{"compound": "Ba3SrSSe3", "space_group": "Pmmm, No. 47", "method": "DFT-r2SCAN", "avg. distance from Sr to its 6 NNs [Å]": 3.211}